Calculated properties

compound & space group & functional & volume of the conventional unit cell [Å³] & number of atoms in the cell \\
\hline
SiGe & Pmma, No. 51 & LAK & 88.54 & 4 \\